{"compound": "C₁₇H₁₃ClO₆", "space_group": "P-1", "method": "r²SCAN+rVV10", "E_form [eV per atom]": -0.35}
{"compound": "Ti2TaPb", "space_group": "P4/mmm", "method": "LDA", "E_form [eV per atom]": -0.13}
{"compound": "NaMg₂AlS₄", "space_group": "I-42m", "method": "PBEsol", "E_form [eV per atom]": -1.31}
{"compound": "MgTi₃Se₆", "space_group": "P2₁/m", "method": "r²SCAN+rVV10", "E_form [eV per atom]": -1.30}